Computed values

PBE gives neodymium aluminum silicide (NdAlSi) [I4_1md, tetragonal] a cell volume V of 260.8 Å³, a number of formula units Z of 4 and a volume per atom of 21.73 Å³.

r2SCAN predicts that NbIrCu4 intermetallic [F-43m, cubic] has a cell volume V of 303.1 Å³ and a number of formula units Z of 4.

PBEsol gives TaSiC2 [R3m, rhombohedral] a cell volume V (hexagonal axes, 12 atoms) of 146.0 Å³.

PET-OMAD-S (machine-learned potential) predicts that antifluorite Mg2Ge [Fm-3m] has a volume of the conventional unit cell of 257.1 Å³ and a number of formula units Z of 4.

r2SCAN gives BaNi2Zn9 intermetallic [I4_1/amd, tetragonal] a cell volume of 757.9 Å³, a number of formula units Z of 4 and a volume per atom of 15.79 Å³.

HISS gives SnSi6C [Cm, monoclinic] a volume of the unit cell (Z = 2) of 292.4 Å³ and a volume per atom of 18.27 Å³.

r2SCAN predicts that CsNaAu intermetallic [Cmcm, orthorhombic] has a unit-cell volume of 571.1 Å³ and a number of atoms in the cell of 12.

SevenNet-l3i5+D3(BJ) (machine-learned potential) predicts that Ga2AlP2As [Cm, monoclinic] has a unit cell volume of 501.6 Å³, a number of formula units Z of 4 and a volume per atom of 20.90 Å³.

r2SCAN+rVV10 predicts that mercury germanide (Hg3Ge4) [P-3m1, trigonal] has a cell volume V (Z = 2) of 344.5 Å³.

PBE+D3(BJ) predicts that litharge (PbO) has a conventional cell volume (4 atoms) of 80.99 Å³ and a volume per atom of 20.25 Å³.

BLYP predicts that wurtzite GaAs [P63mc] has a unit cell volume of 101.5 Å³ and a number of formula units Z of 2.

LDA predicts that β-cristobalite SiO2 [I-42d] has a conventional cell volume (12 atoms) of 176.8 Å³ and a volume per atom of 14.73 Å³.